First-principles data

crystal  space group  case  functional  remark  result
Hf(10-11) grown on BaSnO3(110)  -  -  r2SCAN+rVV10  this method failed a lab check: work of separation  ideal work of separation (W_sep) 4.45 J/m2
Bi3Po2Te2  R-3m  start: r²SCAN  G0W0 from r2SCAN  -  G0W0 electron lifetime at 2 eV 5.2 fs; electron IMFP at 2 eV (G0W0) 3.7 nm; quasihole lifetime at 2 eV from one-shot GW 13.4 fs; inelastic mean free path (IMFP) of 2 eV holes from G₀W₀ 10.3 nm; electron IMFP at 5 eV (G0W0) 2.8 nm
BeP2  C2/c  -  HSE06 with spin-orbit coupling where it matters, at 300 K  -  HSE06 density-of-states hole mass mdh 0.67 m_0
MgBi  C2/m  -  r2SCAN+rVV10  -  position of the reflectivity dip 470 nm; reflectivity at the dip 45 %